Formula	Symmetry	Method	Result
Gd5 Si3	P63/mcm	PBEsol	volume of the unit cell 391.7 Å³; number of atoms in the cell 16
Cd2 O1 Te1	P3m1	PET-OMat-S (machine-learned potential)	volume of the unit cell 101.9 Å³; number of formula units Z 1
Co1 Pt4	I4/mmm	r2SCAN	volume of the unit cell 145.3 Å³; number of atoms in the cell 10
Ru2Cu3	I4/mmm	PBEsol	volume of the unit cell (Z = 2) 122.9 Å³; volume per atom 12.29 Å³